Computed values

La2I5Br (space group Amm2) / r²SCAN+D3(BJ) / average distance from Br to its 2 nearest neighbors 2.974 Å